LDA (VWN) gives Bi2Sc6SbS3 [No. 12] (remark: doubtful: it includes the strain energy of another functional's geometry) an energy of mixing from Sc2BiS and Sc2SbS in the R-3m structure of 2.068 meV/atom.